First-principles data

According to PBEsol+DMFT, Lu substituting for Mn in MnCo2Ge (Fm-3m) (1 in 8) has a maximum PM-phase persistent d-shell moment of 3.482 μ_B and a highest instantaneous on-site magnetic moment of the d electrons of 3.651 μ_B.
At the PBEsol+DMFT level, the (100) facet of Co2Pd2Ni3 (Imm2, #44) (3.9 Å thin film) shows a maximum PM-phase persistent d-shell moment of 1.875 μ_B and a highest instantaneous on-site magnetic moment of the d electrons of 1.969 μ_B.
At the PBEsol+DMFT level, LiFeHfTiO6 (R3, #146) shows a maximum PM-phase persistent d-shell moment of 4.679 μ_B and a highest instantaneous on-site magnetic moment of the d electrons of 4.711 μ_B.
According to PBEsol+DMFT, ordered CuCo4In2.5Ga0.5 (I4/mmm, #139) has a maximum PM-phase persistent d-shell moment of 0.722 μ_B, a highest instantaneous on-site magnetic moment of the d electrons of 1.541 μ_B and a mass enhancement factor of 2.291.
At the PBEsol+DMFT level, BaNiPF (P4/nmm) (+1.6% biaxial strain in the (001) plane) shows a maximum PM-phase persistent d-shell moment of 0.037 μ_B, a highest instantaneous on-site magnetic moment of the d electrons of 0.917 μ_B and a mass enhancement factor of 1.117.
At the PBEsol+DMFT level, MnGaB (Cmmm, #65) shows a maximum PM-phase persistent d-shell moment of 0.383 μ_B, a highest instantaneous on-site magnetic moment of the d electrons of 1.881 μ_B and a mass enhancement factor of 1.496.
At the PBEsol+DMFT level, VC (Cmcm) (on the lattice of VB) shows a maximum PM-phase persistent d-shell moment of 0.158 μ_B, a highest instantaneous on-site magnetic moment of the d electrons of 1.745 μ_B and a mass enhancement factor of 1.195.
According to PBEsol+DMFT, Mn2AlSi (P4/mmm, #123) has a maximum PM-phase persistent d-shell moment of 1.052 μ_B, a highest instantaneous on-site magnetic moment of the d electrons of 2.119 μ_B and a mass enhancement factor of 2.339.
According to PBEsol+DMFT, Co7Sn (Fm-3m, #225) has a maximum PM-phase persistent d-shell moment of 1.095 μ_B, a highest instantaneous on-site magnetic moment of the d electrons of 1.741 μ_B and a mass enhancement factor of 2.506.
At the PBEsol+DMFT level, RbNaMnH6 (F-43m, #216) shows a maximum PM-phase persistent d-shell moment of 3.256 μ_B and a highest instantaneous on-site magnetic moment of the d electrons of 3.413 μ_B.
At the PBEsol+DMFT level, NiCo6Ag (P4/mmm, #123) (under an applied pressure of 9 GPa) shows a maximum PM-phase persistent d-shell moment of 1.254 μ_B, a highest instantaneous on-site magnetic moment of the d electrons of 1.741 μ_B and a mass enhancement factor of 2.980.
According to PBEsol+DMFT, LiP2VS6 (P2/c) (remark: not the ground state) has a maximum PM-phase persistent d-shell moment of 1.849 μ_B, a highest instantaneous on-site magnetic moment of the d electrons of 2.369 μ_B and a mass enhancement factor of 3.512.
According to PBEsol+DMFT, dititanium carbide (P-3m1, #164) has a maximum PM-phase persistent d-shell moment of 0.103 μ_B, a highest instantaneous on-site magnetic moment of the d electrons of 1.560 μ_B and a mass enhancement factor of 1.133.
At the PBEsol+DMFT level, CuPtCo2O4 (P2/m, #10) shows a maximum PM-phase persistent d-shell moment of 0.237 μ_B, a highest instantaneous on-site magnetic moment of the d electrons of 1.119 μ_B and a mass enhancement factor of 1.190.
According to PBEsol+DMFT, ordered Zr0.5Ti0.5O2 (C2, #5) (under biaxial strain of +3% in the (001) plane) has a maximum PM-phase persistent d-shell moment of 0.025 μ_B and a highest instantaneous on-site magnetic moment of the d electrons of 1.172 μ_B.
At the PBEsol+DMFT level, ordered TiIn0.5Ga0.5 (P4/mmm, #123) shows a maximum PM-phase persistent d-shell moment of 0.271 μ_B, a highest instantaneous on-site magnetic moment of the d electrons of 1.653 μ_B and a mass enhancement factor of 1.308.